* rhombohedral Ga3In2P2Sb3 [R3m, no. 160]: DFT-r2SCAN unit cell volume (hexagonal axes) 830.0 Å³, number of formula units Z 3
* cubic metallic lithium [Fm-3m, no. 225]: DFT-PBEsol unit cell volume 79.95 Å³, number of atoms in the cell 4
* monoclinic S2Sc2Se [Pm, no. 6]: DFT-PBEsol unit cell volume 221.0 Å³, number of formula units Z 2, volume per atom 22.10 Å³
* trigonal AgIn2Sn2 [P-3m1, no. 164]: SOGGA unit cell volume (Z = 1) 125.9 Å³
* triclinic Al2BH12Li3 [P1, no. 1]: DFT-r2SCAN unit cell volume 440.6 Å³, number of atoms in the cell 36
* B2 AlIr [Pm-3m, no. 221]: revTPSS unit cell volume (Z = 1) 26.73 Å³
* monoclinic ordered SnS1.5Se0.5 [C2/m, no. 12]: r2SCAN+D3(BJ) unit cell volume (24 atoms) 571.3 Å³
* orthorhombic ordered Ba0.5Sr0.5PtSn3 [Amm2, no. 38]: DFT-r2SCAN unit cell volume (20 atoms) 534.7 Å³
* tetragonal CaFeOsP2 [I-4m2, no. 119]: MACE-MPA-0 (machine-learned potential) unit cell volume (10 atoms) 156.2 Å³
* TaSnSSe3 [P3m1]: rev-vdW-DF2 unit cell volume 143.4 Å³, number of formula units Z 1
* triclinic C10H8Cl2F2N2Pt [P-1, no. 2]: HSE06+D3(BJ) unit cell volume (Z = 1) 293.8 Å³
* tetragonal Al2N4SiZn [I-42m, no. 121]: SevenNet-0+D3(BJ) (machine-learned potential) unit cell volume 166.2 Å³, number of formula units Z 2
* monoclinic Fe3Sb8Zn [P2/m, no. 10]: DFT-r2SCAN unit cell volume 263.4 Å³, number of atoms in the cell 12
* tetragonal HfPd2 [I4/mmm, no. 139]: DFT-r2SCAN unit cell volume (6 atoms) 100.7 Å³
* tetragonal GaHfIr2 [I4/mmm, no. 139]: DFT (LDA) unit cell volume (8 atoms) 120.4 Å³, volume per atom 15.05 Å³
* cubic ordered Si0.5Ge0.5O2 [F-43m, no. 216]: DFT-PBEsol unit cell volume 453.6 Å³, number of atoms in the cell 24